When TiTa2IrCo8 in Cm is calculated with PBE, the cell volume V (Z = 2) is 293.5 Å³ and the volume per atom is 12.23 Å³.
We ran HSE06 on TiV2Sb in P42/mmc and found that its volume of the unit cell is 123.6 Å³ and its number of formula units Z is 2.
We ran r²SCAN+U on LiCu2BP2O8(OH)2 in C2/c and found that its conventional cell volume (Z = 4) is 694.8 Å³.
When Ru in Fm-3m is calculated with PBE, the cell volume (4 atoms) is 55.28 Å³.
We ran r2SCAN on NaBaSb in P63/mmc and found that its cell volume V is 211.1 Å³, its number of formula units Z is 2 and its volume per atom is 35.19 Å³.
When BaPbBiTaO6 in Cm is calculated with LDA, the unit cell volume (Z = 2) is 297.5 Å³.
When In2Al2As3P in Pmm2 is calculated with PET-OMat-S (machine-learned potential), the cell volume (8 atoms) is 204.6 Å³ and the volume per atom is 25.58 Å³.
We ran r²SCAN+rVV10 on ZrAs2O5 in C2/c and found that its conventional cell volume (Z = 4) is 455.7 Å³ and its volume per atom is 14.24 Å³.
We ran r2SCAN on SrAlSnH in P63mc and found that its unit cell volume is 184.2 Å³, its number of atoms in the cell is 8 and its volume per atom is 23.03 Å³.
When MnFeB3 in Cmcm is calculated with r2SCAN, the unit-cell volume is 163.2 Å³ and the number of atoms in the cell is 20.
We ran r²SCAN+rVV10 on (NF3)(CF4) in R3m and found that its unit cell volume (hexagonal axes, 27 atoms) is 375.8 Å³.
When TaRu2Ti in Fm-3m is calculated with LDA, the volume of the unit cell is 232.9 Å³, the number of formula units Z is 4 and the volume per atom is 14.55 Å³.
We ran PBE on Nb2N3 in Pnma and found that its cell volume is 201.6 Å³, its number of formula units Z is 4 and its volume per atom is 10.08 Å³.
We ran LDA on K2CaCl4 in C2/m and found that its unit-cell volume is 360.6 Å³ and its number of atoms in the cell is 14.
When V in Pm-3n is calculated with PBEsol, the cell volume is 105.7 Å³, the number of atoms in the cell is 8 and the volume per atom is 13.21 Å³.
When Ni2GeSi in Pmn21 is calculated with PBE, the volume of the conventional unit cell is 103.8 Å³ and the number of formula units Z is 2.
When TaV5 in P2/m is calculated with PBEsol+SOC, the unit cell volume is 82.66 Å³, the number of formula units Z is 1 and the volume per atom is 13.78 Å³.
We ran PET-OMat-S (machine-learned potential) on Y2Sc2InN5 in Cm and found that its volume of the unit cell is 263.5 Å³ and its number of atoms in the cell is 20.
When RaNi2Bi2 in I4/mmm is calculated with PBEsol, the conventional cell volume is 249.1 Å³ and the number of formula units Z is 2.
We ran r2SCAN on ErPt5Al2 in I4/mmm and found that its unit cell volume (16 atoms) is 249.4 Å³.
We ran PBEsol on RuRh4Ni in Pm and found that its volume of the conventional unit cell is 78.44 Å³ and its number of formula units Z is 1.
When SiOSeCl6 in P-1 is calculated with r²SCAN+D4, the conventional cell volume is 495.7 Å³ and the number of formula units Z is 2.
When ZrRu6P4 in P-6m2 is calculated with r2SCAN, the unit-cell volume (Z = 1) is 150.3 Å³.
We ran PET-OMat-S (machine-learned potential) on Ag7Ga2 in P-3m1 and found that its volume of the conventional unit cell (9 atoms) is 158.7 Å³.
When SnGeCSi5 in P222 is calculated with PBEsol, the volume of the unit cell is 150.5 Å³ and the number of atoms in the cell is 8.
When AuIn3As2Se2 in P-4m2 is calculated with PET-MAD-S 1.6 (machine-learned potential), the volume of the unit cell is 223.6 Å³ and the number of atoms in the cell is 8.
When Zr2CN in Pmmm is calculated with MACE-MPA-0 (machine-learned potential), the cell volume (Z = 4) is 202.6 Å³.
We ran r2SCAN on In2Y2B3N7 in Imm2 and found that its unit cell volume (Z = 2) is 316.1 Å³ and its volume per atom is 11.29 Å³.
When Mo4Mn5CrFe2 in C2/m is calculated with SevenNet-l3i5 (machine-learned potential), the volume of the conventional unit cell (Z = 2) is 297.7 Å³.
We ran r2SCAN on Zr3Mo3SiC5 in P63mc and found that its cell volume V (Z = 2) is 295.7 Å³ and its volume per atom is 12.32 Å³.
We ran PET-OMAD-S+D3(BJ) (machine-learned potential) on Ca4BiI5 in I4/mmm and found that its unit cell volume (Z = 2) is 756.8 Å³ and its volume per atom is 37.84 Å³.
We ran PW91 on NiAs-type NiTe in P63/mmc and found that its unit cell volume is 75.57 Å³ and its number of formula units Z is 2.